First-principles data

Within r²SCAN+rVV10, LiSrI3 (P3m1) is found to have a volume of the unit cell of 201.1 Å³ and a number of atoms in the cell of 5.